Calculated properties

When MgHfPt4Si2 [Amm2] is calculated with r2SCAN meta-GGA, the interband ε2 (0.5 eV) is 20, the interband ε2 (0.75 eV) is 17, the interband ε2 (1 eV) is 20, the interband ε2 (1.25 eV) is 19, the interband ε2 (1.5 eV) is 16 and the interband ε2 (2 eV) is 19.
We ran r2SCAN meta-GGA on SrCu2GeSe4 [Ama2] (remark: without LO-TO splitting) and found that its highest zone-center phonon frequency is 280 cm-1.
We ran HSE06 + SOC on electrons in SrBiO3 [C2/c] and found that its Seebeck coefficient at 600 K (doping 1e+18 per cm³) is -527 μV/K, its Seebeck coefficient at 600 K (doping 1e+19 per cm³) is -332 μV/K, its Seebeck coefficient at 600 K (doping 1e+20 per cm³) is -153 μV/K and its Seebeck coefficient at 600 K (doping 1e+21 per cm³) is -56 μV/K.
When VRh4CuGa2 [P4/mmm] is calculated with r2SCAN meta-GGA, the resistivity times mean free path along worst axis is 24.7 ×10⁻¹⁶ Ω m² and the spin polarisation of current is -4 %.
We ran DD-PBE0 on rhombohedral lanthanum gallate and found that its theoretical widest gap near the Fermi level is 5.938 eV and its theoretical gap between filled and empty levels is 5.938 eV. As measured, LaGaO3 (orthorhombic perovskite, Pnma) has a band gap of 4.4 eV.
We ran r2SCAN+rVV10 and r2SCAN on CdBeTe2 [Pmc2_1] and found that its strongest Raman line is 135 cm-1, its strongest Raman line percent of area is 38, its strongest Raman line efficiency is 1100 ×10⁻⁹ per cm per sr, its total Raman efficiency is 2900 ×10⁻⁹ per cm per sr and its mean electronic permittivity is 7.23.
When Fm-3m Co(111) on P-6m2 GaSe(0001) is calculated with r2SCAN+rVV10, the shortest distance across is 2.37 Å and the interface dipole is 1.08 eV.
We ran r2SCAN meta-GGA on SrNi2S3 [P4_12_12] and found that its theoretical least direct gap is 0.84 eV.
We ran r2SCAN+rVV10 with HSE06 band edges on the point defect Si_Ga in GaAl3Sb4 [P-43m] and found that its transition level above valence band (+1/0) is 1.11 eV and its transition level below conduction band (+1/0) is 0.01 eV.
When neodymium orthophosphate [P2_1/c] is calculated with revPBE, the elastic constant C33 is 124 GPa, the elastic constant C44 is 47.1 GPa and the elastic constant C66 is 47.9 GPa.
When largely disordered La3W on amorphous HfO2 is calculated with r2SCAN meta-GGA (remark: a learned potential made the glass; this method failed its lab check), the effective work function is 3.367 eV.
We ran r2SCAN meta-GGA on FeCoNi2 [Cmmm] and found that its permittivity at 633 nm (ε1) is -8.9 and its permittivity at 633 nm (ε2) is 27.
We ran r2SCAN+rVV10 on Y6BiAs3Se2 [C2/m] and found that its states at the Fermi level per eV per atom of its element (Y 4d) is 0.48, its states at the Fermi level per eV per atom of its element (Bi 6s) is 0.002, its states at the Fermi level per eV per atom of its element (Bi 6p) is 0.12, its states at the Fermi level per eV per atom of its element (As 4s) is 0.003, its states at the Fermi level per eV per atom of its element (As 4p) is 0.068 and its states at the Fermi level per eV per atom of its element (Se 4p) is 0.065.
We ran DD-RSH-CAM on O vacancy in BaMg(CO3)2 [R-3] and found that its transition level above valence band (-1/-2) is 8.46 eV and its transition level below conduction band (-1/-2) is 0.57 eV.
We ran r2SCAN meta-GGA on LuGeO3Cl [C2/m] and found that its mean electron effective mass is 0.51 m_e.
We ran MACE-MPA-0 (machine-learned potential) on Rb2CuAuC4 [Pmmm] (at 1.5 GPa) and found that its lowest optical phonon at the zone centre (negative if imaginary) is 32.26 cm⁻¹.